Y3AlSe6 (Cmc21) by r2SCAN+rVV10 and r2SCAN -> strongest infrared line 379 cm-1, strongest infrared line's intensity 396 km/mol, total infrared intensity 3260 km/mol, highest polar longitudinal frequency 397 cm-1
CsCuZnTe<sub>2</sub> (Cmme) by r2SCAN+rVV10 -> electron density of states mass 0.95 m_e, effective density of conduction states at 300 K 2.3e+19 per cm³, distance to the next conduction band 0.30 eV, hole mass 0.97 m_e, hole density of states mass 0.96 m_e, effective density of valence states at 300 K 2.4e+19 per cm³